Calculated properties

When rock-salt SnTe [Fm-3m] is calculated with PBEsol, the conventional cell volume is 247.7 Å³ and the number of formula units Z is 4.

When S$_{8}$Se$_{5}$Ta$_{32}$ [Imm2, orthorhombic] is calculated with r2SCAN+rVV10, the conventional cell volume (Z = 2) is 1601 Å³ and the volume per atom is 17.79 Å³.